Simulation summary

Task: estimate the r²SCAN+U result for alpha-SrCr$_{2}$O$_{4}$.
Answer: formation energy relative to the convex hull 0.0 meV per atom and mass per unit volume 4.83 g cm⁻³

Task: estimate the r²SCAN+rVV10 result for NaSbTeS (R3m).
Answer: formation energy relative to the convex hull 41 meV per atom, atomisation energy per atom 3.01 eV per atom, mass per unit volume 4.75 g cm⁻³ and formation energy with SOC -0.622 eV per atom

Task: estimate the r²SCAN+U result for Mn$_{3}$Fe$_{2}$V(PO$_{4}$)$_{6}$ (No. 1).
Answer: formation energy relative to the convex hull 68 meV per atom and mass per unit volume 3.47 g cm⁻³

Q: What does r²SCAN+rVV10 give for AgBiMgCl6 (P-31c)?
A: The formation energy relative to the convex hull is 15 meV per atom, the atomisation energy per atom is 3.14 eV per atom, the mass per unit volume is 4.09 g cm⁻³ and the formation energy with SOC is -1.375 eV per atom.